Computed values

| Formula | Symmetry | Functional | Result |
|---|---|---|---|
| SnTe3 | P4/nmm | OFR2 | volume of the unit cell 248.9 Å³; number of atoms in the cell 8 |
| NaVTeO₆ | Ima2 | r2SCAN+U | volume of the unit cell 520.9 Å³; number of atoms in the cell 36 |
| V4ZnC2P | P-6m2 | r2SCAN+D3(BJ)-ATM | volume of the unit cell 90.82 Å³; number of formula units Z 1 |
| SrMgO₄ | C2 | MACE-MPA-0 (machine-learned potential) | volume of the unit cell (Z = 2) 152.3 Å³; volume per atom 12.69 Å³ |